Calculated properties

r2SCAN+rVV10 gives rhombohedral NaPmIn2I6 (R3) (remark: 4f levels left out) an energy above the ground-state hull of 54 meV per atom, a ρ of 4.54 g/cm³ and a formation energy per atom including spin-orbit coupling of -1.089 eV per atom.
r²SCAN gives tetragonal NdPaN2Se (I4mm) a nearest-neighbour Pa–N distance of 2.18 angstrom, a nearest-neighbour Nd–N distance of 2.39 angstrom and a nearest-neighbour Nd–Se distance of 3.37 angstrom.
r2SCAN+rVV10 and r2SCAN gives rhombohedral YInSe2 (R3m) a max. longitudinal piezo coefficient e of 0.69 C/m2, a maximum d33 over all directions of 12.6 pC/N, a maximum piezoelectric strain constant in shear of 19.8 pC/N, a hydrostatic charge coefficient dh (absolute value) of 15.5 pC/N, a maximum longitudinal g coefficient of 47.3 mV m/N and a maximum k_t² of 2.4 %.
r2SCAN+rVV10 predicts that monoclinic Rb2YPuTe4 (P2/m) has a cell volume per atom of 37.7 Å^3/atom.
r²SCAN predicts that monoclinic Ba2MgAg2 (C2/m) has a reflectance at a wavelength of 450 nm of 53 %, a reflectance at a wavelength of 550 nm of 61 %, a reflectance at a wavelength of 633 nm of 66 % and a reflectance at a wavelength of 650 nm of 67 %.
r²SCAN predicts that YMgZnGa (F-43m) has an average Bader volume of Y of 16.6 Å³, an average Bader volume of Mg of 6.7 Å³, an average Bader volume of Zn of 26.1 Å³ and an average Bader volume of Ga of 30.4 Å³.
r2SCAN+rVV10 predicts that orthorhombic SrBiSe3 (P212121) has an average Bader volume of Sr of 19.1 Å³, an average Bader volume of Bi of 24.7 Å³ and an average Bader volume of Se of 32.1 Å³.
r²SCAN predicts that orthorhombic TiTe (Pnma) has a mean density of states in a window of roughly ±0.2 eV centred on EF of 0.663 states/eV per atom.
r2SCAN+SOC gives orthorhombic SrZnOSe (Pnma) a r²SCAN energy gap with spin-orbit interaction of 2.57 eV.
r2SCAN+U, for one domain at 0 K gives monoclinic La3SmCr4O12 (Pm) an unsigned longitudinal piezoelectric modulus d in the c direction of 0.1 pC/N.
r²SCAN gives ZnScN (P63/mmc) (remark: the magnetic order is undecided) a magnetic moment of 0.02 Bohr magnetons per atom.
r2SCAN shifted to the HSE06 gap predicts that cubic Rb2PdF6 (Fm-3m) has an optical absorption edge at 10 μm⁻¹ (direct transitions only) of 6.41 eV, a direct absorption coefficient at 589 nm of 0.00 per μm and a η_max of an ideal 0.5 μm thick solar cell (direct transitions only) of 0.0 %.
r²SCAN predicts that a (001) slab of monoclinic Fe2Co3Ni2 (C2/m) (Co-terminated, with Ni beneath) has a mean of the two principal surface stresses (tension positive) of 1.7 N/m.
r2SCAN+U gives tetragonal MnZr(AsO4)2 (I-4m2) (evaluated at temperature T = 600 K) an a-axis phonon thermal conductivity κph of 3.3 W/(m K), a κph ∥ b of 3.3 W/(m K) and a κ_lat (c axis) of 4.1 W/(m K).
AMSET without the carriers' screening of phonons (r2SCAN's bands fitted to HSE06's, with spin-orbit coupling) predicts that monoclinic ordered Hg0.5Zn0.5Te0.25Se0.75 (C2) has a polar optical phonon (POP) fraction of intrinsic hole scattering at 600 K of 96 %, a p-type power factor anisotropy at 600 K (AMSET, best-axis peak over worst-axis value at the same doping) of 1.1, a (S²σ)_max for hole doping along the highest-PF axis (AMSET, T = 600 K) of 10.4 μW/(cm K²), a hole conductivity σp from AMSET (10¹⁹ holes/cm³, 600 K) of 24 S/cm and a hole mobility at p = 10¹⁹ cm⁻³ and 600 K (AMSET) of 15 cm²/Vs.
PET-OMAD-S (machine-learned potential) gives a (100) slab of tetragonal BaMgAg (I4/mmm) (film 9.4 angstroms in thickness) a γ_surf of 0.49 J/m^2.
r2SCAN+rVV10 gives TlBiS2 (0001) [R-3m] covered by PbS (111) [Fm-3m], lattice match 2 a work of separation of 0.805 J/m^2, a shortest nearest-neighbour distance across the interface of 3.02 angstrom and an interfacial dipole of -0.0667 eV.
HISS+SOC gives trigonal ordered Ga0.25Al0.75As0.5Sb0.5 (P3m1) ([0001]–[11-20] shear strain: +2.25%) a calculated band gap of 0.52 eV.
r²SCAN gives CdSe (000-1) contacted by Ti3SiC2 an interfacial energy of -1.34 J/m^2.
HISS gives MnAu2 (I4/mmm) (on the lattice of TiAu2) (remark: without LO-TO splitting) a top zone-centre optical mode of 177 1/cm.
r²SCAN gives hexagonal Re2OsC (P63mc) a calculated band gap of 0.00 eV.
r2SCAN+D3(BJ) predicts that CsMg4PAs2 (P4/mmm) has a minimum optical phonon frequency ω_min at the Γ point (imaginary modes negative) of 46.91 1/cm, a mean high-frequency relative permittivity of 6.289 and a mean long-wavelength refractive index of 2.508.
r²SCAN predicts that Ca2Fe3IrGe4 (P1) has a cell volume per atom of 17.3 Å^3/atom.
r2SCAN+SOC gives valence-band holes in tetragonal Mg2ZnN2 (I4/mmm) (remark: The undoped crystal's own electrons and holes change the coefficient by 10 μV/K or more up to 10¹⁸ per cm³ at 600 K and up to 10¹⁹ at 900 K, and the second set's often at heavier doping and lower temperature too. Those values, of which some even have their sign reversed, hang on the gap, and on giving electrons and holes the same relaxation time. r2SCAN usually makes a gap too narrow. HSE06 gives these bands a gap of 1.33 eV) a 600 K Seebeck coefficient when doped to 1e+18 carriers per cubic centimeter of 632 uV/K, a 600 K Seebeck coefficient when doped to 1e+19 carriers per cubic centimeter of 565 uV/K, a 600 K Seebeck coefficient when doped to 1e+20 carriers per cubic centimeter of 369 uV/K and a 600 K Seebeck coefficient when doped to 1e+21 carriers per cubic centimeter of 178 uV/K.
HSE06 predicts that the point defect v(Cu) in orthorhombic La2CuGaSe5 (Cmc21) has an E(-/0) - E_VBM of 0.03 eV and an E_CBM - E(-/0) of 1.37 eV.
GGA-PBEsol predicts that MgMn5SSe5 (Cm) (remark: not the ground state) has a magnetic moment of 1.87 Bohr magnetons per atom.
GFN1-xTB (tight binding) gives Ga2Al2P3Bi (P3m1) an elastic stiffness coefficient c44 of 18.43 GPa, a Voigt-Reuss-Hill Poisson ratio ν_VRH of 0.314, a vL (polycrystal) of 4.626 km/s, a polycrystalline transverse sound velocity of 2.408 km/s and a θD from elastic constants of 274.1 K.
r²SCAN predicts that orthorhombic SrPdSn6 (Amm2) has a nearest-neighbour Pd–Sn distance of 2.83 angstrom, a Sn–Sn nearest-neighbor distance of 3.00 angstrom and a nearest-neighbour Sr–Sn distance of 3.49 angstrom.
r2SCAN+rVV10 with HSE06 band edges gives Zn on Ba's site in Ba2ZnBi2 (Ibam) (in the growth that favours it most) (remark: further charges may be stable) an energy of defect formation with the Fermi level at the gap centre of 1.35 eV.
r2SCAN with HSE06 band edges predicts that the point defect v(In) in rhombohedral InGaO3 (R-3) (in the growth environment that most promotes this defect) (remark: further charges may be stable) has an E_f(q = +2, EF = E_VBM) of 2.12 eV, an E_f(q = +1, EF = E_VBM) of 3.38 eV, an E_f(q = -1, EF = E_VBM) of 6.89 eV, an E_f(q = -2, EF = E_VBM) of 8.48 eV and an E_f(q = -3, EF = E_VBM) of 10.75 eV.
r²SCAN gives rhombohedral ordered Sc2Mg0.5Zn0.5Ag (R-3m) (remark: metallic, and in good metals electrons carry most of the heat) a Pugh's ductility index (B/G) of 2.26, a longitudinal sound velocity vL of 4.93 km/s, a transverse wave speed cT of 2.60 km/s, an average elastic wave velocity vm of 2.91 km/s, a characteristic Debye temperature Θ of 317 K and a minimal lattice thermal conductivity (k_min) of 0.76 W/(m K).
HSE06 predicts that trigonal Ti2N2S (P-3m1) (at the lattice parameters of Hf2N2S) (remark: doubtful) has a calculated lowest direct band-gap energy E_dir of 1.639 eV.